beta-Co / AM05 / unit-cell volume (4 atoms) 41.53 Å³ / volume per atom 10.38 Å³
Al3NAs2 (P3m1, No. 156) / DFT-PBEsol / cell volume V 219.8 Å³ / number of formula units Z 2
Cr-Ni-Rh compound CrNi2Rh (P4/mmm, No. 123) / PET-OMat-S (machine-learned potential) / conventional cell volume (Z = 1) 47.93 Å³
MnP-type SnPd / DFT-PBEsol / unit cell volume (Z = 4) 151.6 Å³
lithium boride Li3B2 (R-3m, No. 166) / r²SCAN+rVV10 / unit cell volume (hexagonal axes) 199.8 Å³ / number of atoms in the cell 15
Lu2ZnO4 (Pmc21) / DFT (r2SCAN) / cell volume (Z = 2) 187.6 Å³
sodium potassium zirconium selenide NaK3ZrSe4 (P-43m, No. 215) / DFT (r2SCAN) / volume of the conventional unit cell 458.9 Å³ / number of atoms in the cell 9
Ba2Mg(OH)6 (P2_1/c, No. 14) / DFT (r2SCAN) / unit cell volume (Z = 2) 312.6 Å³
Al32Ge16Te15S (P-4, No. 81) / HSEsol / unit-cell volume 1659 Å³ / number of atoms in the cell 64 / volume per atom 25.92 Å³
KAgB2Br8 (R-3, No. 148) / r²SCAN+rVV10 / unit cell volume (hexagonal axes, Z = 3) 956.9 Å³ / volume per atom 26.58 Å³
Ag2Sr9As2S7 (R-3m) / DFT-PBE / unit cell volume (hexagonal axes, 60 atoms) 1642 Å³
neodymium scandium telluride NdScTe6 (C2/m, No. 12) / r²SCAN+rVV10 / volume of the unit cell (Z = 4) 950.7 Å³
NiCu2Al3 (Fmm2) / SevenNet-l3i5 (machine-learned potential) (remark: doubtful: it relaxed to a cell whose proportions differ from the given one's by over 8%) / volume of the conventional unit cell (Z = 4) 330.8 Å³
MgZrO3 (I4/mcm) / DFT-PBEsol / unit-cell volume 247.2 Å³ / number of atoms in the cell 20 / volume per atom 12.36 Å³
CuAsTe (P-3m1, No. 164) / DFT (LDA) / cell volume (Z = 2) 146.0 Å³ / volume per atom 24.34 Å³
lanthanum iron oxide La3Fe5O12 (R3, No. 146) / DFT (r2SCAN) / cell volume V (hexagonal axes) 700.2 Å³ / number of atoms in the cell 60
cesium neptunium vanadium fluoride Cs2NpV3F12 (R-3m, No. 166) / r²SCAN+U / unit-cell volume (hexagonal axes) 898.0 Å³ / number of formula units Z 3
Zr-V compound ZrV2 (I4/mmm, No. 139) / hybrid DFT (HSE06) / volume of the conventional unit cell (6 atoms) 98.85 Å³
wurtzite ZnTe (P6_3mc, No. 186) / DFT-PBE / cell volume 118.3 Å³ / number of atoms in the cell 4
Sn4Se3S (C2, No. 5) / hybrid DFT (HSE06) / cell volume V 444.8 Å³ / number of formula units Z 2
Al2B2PN3 (P-6m2) / rVV10 / unit cell volume 100.7 Å³ / number of atoms in the cell 8
CsFeO2 (Ima2) / DFT (r2SCAN) / conventional cell volume (Z = 4) 294.2 Å³
sodium tantalum oxide Na2Ta4O11 (R-3c, No. 167) / PBE+D3 / cell volume V (hexagonal axes, 102 atoms) 1235 Å³
KBiTeSe (R3m) / DFT (r2SCAN) / unit-cell volume (hexagonal axes) 405.4 Å³ / number of formula units Z 3